{"formula": "Na3SbO3", "sg": "I-43m", "case": "Sb vacancy", "xc": "r2SCAN with HSE06 band edges", "remark": "further charges may be stable", "zero-phonon energy for electron capture at a centre of charge 0 [eV]": 2.47, "reorganisation energy λ for electron capture by a centre of charge 0 [eV]": 2.39}
{"formula": "MgAl2O4", "sg": "Cm", "xc": "r²SCAN", "electron effective mass me* along the a direction [m_0]": 0.41, "electron effective mass along b [m_0]": 0.41, "effective mass of electrons along the ab-plane normal [m_0]": 0.50}